compound  space group  theory  result
AlPOTeSe2  No. 1  TM  volume of the unit cell 148.2 Å³; number of atoms in the cell 6
RaPbTeO6  No. 149  PET-MAD-S 1.6 (machine-learned potential)  volume of the unit cell (Z = 1) 155.1 Å³; volume per atom 17.24 Å³
AsSAt  No. 11  DFT (LDA)  volume of the unit cell 173.5 Å³; number of formula units Z 2
NiCuAg3  Cm  AM05  volume of the unit cell (10 atoms) 143.1 Å³; volume per atom 14.31 Å³